[r²SCAN] monoclinic Cu2 Hf1 Se3 (C2/m, no. 12): VB1–VB2 splitting = 0.02 eV
[r²SCAN] tetragonal Li1 Ni2 P2 (I4/mmm, no. 139): elastic stiffness C11 = 221 GPa, elastic stiffness C12 = 57.2 GPa, elastic stiffness C13 = 94.3 GPa, elastic stiffness C33 = 269 GPa, elastic stiffness C44 = 45.7 GPa, elastic stiffness C66 = 21.4 GPa